{"formula": "amorphous Si₃₂.₈Sc₁.₇O₆₀.₃N₅.₂", "xc": "r2SCAN", "remark": "a learned potential made the glass", "formation energy per atom (ΔE_f) [eV per atom]": -2.741}
{"formula": "amorphous Si₂₉.₂Ta₄.₃Y₂.₁O₄₈.₃N₁₆.₁", "xc": "r2SCAN", "remark": "a learned potential made the glass", "formation energy per atom (ΔE_f) [eV per atom]": -2.383}
{"formula": "amorphous gallium-antimony-selenium (11 at.% Ga, 21 at.% Sb and 68 at.% Se)", "xc": "r2SCAN+D3", "remark": "a learned potential made the glass", "formation energy per atom (ΔE_f) [eV per atom]": -0.237}
{"formula": "amorphous Si₂₅.₈Y₉.₁O₆₅.₂", "xc": "r2SCAN", "remark": "a learned potential made the glass", "formation energy per atom (ΔE_f) [eV per atom]": -3.118}
{"formula": "amorphous Si₂₂La₁₀.₆Al₆.₇O₄₂.₅N₁₈.₂", "xc": "r2SCAN", "remark": "a learned potential made the glass", "formation energy per atom (ΔE_f) [eV per atom]": -2.594}
{"formula": "amorphous germanium-arsenic-sulfur (19 at.% Ge, 31 at.% As and 50 at.% S)", "xc": "r2SCAN+D3", "remark": "a learned potential made the glass", "formation energy per atom (ΔE_f) [eV per atom]": -0.135}
{"formula": "amorphous Si16Te84", "xc": "r2SCAN+D3", "remark": "a learned potential made the glass", "formation energy per atom (ΔE_f) [eV per atom]": 0.064}
{"formula": "amorphous Si75Al10La8Mg7 oxide", "xc": "r2SCAN", "remark": "a learned potential made the glass", "formation energy per atom (ΔE_f) [eV per atom]": -2.995}